{"compound": "Sc3CoAu2", "space_group": "P4/mmm, No. 123", "method": "BLYP", "cell volume [Å³]": 114.6, "number of formula units Z": 1}
{"compound": "K2AlBZrO6", "space_group": "R3m, No. 160", "method": "SCAN", "unit cell volume (hexagonal axes) [Å³]": 455.7, "number of atoms in the cell": 33}